First-principles data

[r2SCAN] Ga2GeS [I-42d]: electron polaron coupling constant α = 0.141, electron polaron binding energy = 5.1 meV, conduction-band polaron mass = 0.089 mₑ, averaged LO-phonon energy ELO = 36 meV
[r2SCAN] Ca4BiAsO [I4mm]: electron polaron coupling constant α = 0.904, electron polaron binding energy = 28 meV, conduction-band polaron mass = 0.33 mₑ, hole polaron coupling constant (Froehlich alpha) = 1.11, polaron binding energy Ep (holes) = 35 meV, polaron-renormalised hole mass = 0.53 mₑ
[r2SCAN] Ga2GeN4Zn [I-42m]: electron polaron coupling constant α = 0.429, electron polaron binding energy = 38 meV, conduction-band polaron mass = 0.20 mₑ, hole polaron coupling constant (Froehlich alpha) = 1.10, polaron binding energy Ep (holes) = 98 meV, averaged LO-phonon energy ELO = 88 meV
[r2SCAN] Ca5O6Zn [C2/m]: electron polaron coupling constant α = 2.73, electron polaron binding energy = 145 meV, conduction-band polaron mass = 0.75 mₑ, averaged LO-phonon energy ELO = 51 meV
[r2SCAN] Ca4Hf4O11 [Pm]: electron polaron coupling constant α = 2.41, electron polaron binding energy = 161 meV, conduction-band polaron mass = 1.5 mₑ, hole polaron coupling constant (Froehlich alpha) = 1.95, polaron binding energy Ep (holes) = 131 meV, polaron-renormalised hole mass = 0.93 mₑ
[r2SCAN] Na2PtS2 [Cmc21]: electron polaron coupling constant α = 2.08, electron polaron binding energy = 53 meV, conduction-band polaron mass = 1.1 mₑ, averaged LO-phonon energy ELO = 25 meV
[r2SCAN] Au3C6Cs2N6Na [P63/mmc]: electron polaron coupling constant α = 2.81, electron polaron binding energy = 47 meV, averaged LO-phonon energy ELO = 16 meV
[r2SCAN] GaAl7O12 [R-3]: electron polaron coupling constant α = 1.67, electron polaron binding energy = 174 meV, conduction-band polaron mass = 0.59 mₑ, averaged LO-phonon energy ELO = 102 meV
[r²SCAN+rVV10 and r²SCAN] I3Sc [R-3]: electron polaron coupling constant α = 2.93, electron polaron binding energy = 82 meV, conduction-band polaron mass = 5.4 mₑ, hole polaron coupling constant (Froehlich alpha) = 2.01, polaron binding energy Ep (holes) = 56 meV
[r²SCAN+rVV10 and r²SCAN] AuLaS2SeSr [Cmcm]: electron polaron coupling constant α = 1.23, electron polaron binding energy = 30 meV, conduction-band polaron mass = 0.34 mₑ, hole polaron coupling constant (Froehlich alpha) = 2.33, polaron binding energy Ep (holes) = 58 meV
[r2SCAN] La4O13Si3Sr [P63]: electron polaron coupling constant α = 6.08, hole polaron coupling constant (Froehlich alpha) = 6.69, averaged LO-phonon energy ELO = 55 meV
[r²SCAN+rVV10 and r²SCAN] P2Pt3S8 [P-3m1]: electron polaron coupling constant α = 0.233, electron polaron binding energy = 11 meV, conduction-band polaron mass = 0.68 mₑ, averaged LO-phonon energy ELO = 46 meV